- Pt2Ge(10-10) grown on NdTe(100): r2SCAN+rVV10 W_sep 2.20 J/m², minimum atom–atom distance between film and substrate 2.88 Å, work function difference (Pt2Ge minus NdTe) 1.94 eV
- TeO3(11-20) grown on Ba4Sb2O(001): r2SCAN+rVV10 W_sep 2.73 J/m², minimum atom–atom distance between film and substrate 2.09 Å, interfacial dipole shift 2.90 eV
- P42/nmc ZrO2(100) on P4/nmm BiOF(001), fit 2: r2SCAN+rVV10 W_sep 0.773 J/m², minimum atom–atom distance between film and substrate 2.26 Å, interfacial dipole shift 0.814 eV
- F-43m ZnSe(111)A on P-3m1 SnSe2(0001): r2SCAN+rVV10 W_sep 0.440 J/m², minimum atom–atom distance between film and substrate 2.70 Å, interfacial dipole shift -0.435 eV
- Fm-3m TaC(100) on Fm-3m Rb2O(100): r2SCAN+rVV10 (remark: this method failed a lab check: work of separation) W_sep 0.415 J/m²
- Cs(110) grown on Ti5Si3(10-10): r2SCAN+rVV10 W_sep 0.952 J/m², minimum atom–atom distance between film and substrate 3.62 Å, work function difference (Cs minus Ti5Si3) -2.53 eV
- Nb(100) grown on YbHg(100): r2SCAN+rVV10 W_sep 2.63 J/m², minimum atom–atom distance between film and substrate 2.78 Å, work function difference (Nb minus YbHg) -0.388 eV
- Nb2GaC(0001) grown on Ge(111): r2SCAN+rVV10 (remark: this method failed a lab check: work of separation) W_sep 3.20 J/m²
- trigonal La2O3(0001) grown on tetragonal BaTiO3(100): r2SCAN+rVV10 W_sep 1.55 J/m², minimum atom–atom distance between film and substrate 1.81 Å, interfacial dipole shift -0.898 eV
- PdCu3(111) grown on Ru(0001): r2SCAN+rVV10 W_sep 4.40 J/m², minimum atom–atom distance between film and substrate 2.64 Å, work function difference (PdCu3 minus Ru) -0.303 eV
- Fm-3m Ni(100) on Fm-3m CsH(100): r2SCAN+rVV10 (remark: this method failed a lab check: work of separation) W_sep 1.29 J/m²
- Mo2C(010) grown on CaGe2O5(010): r2SCAN+rVV10 (remark: this method failed a lab check: work of separation) W_sep 2.25 J/m²